Crystal & Symmetry & Functional & States at Fermi level with spin-orbit coupling [per eV per atom] & Cohesive energy with spin-orbit coupling [eV/atom] \\
\hline
CHf2 & Fd-3m & DFT (r2SCAN) & 0.32 & 7.32 \\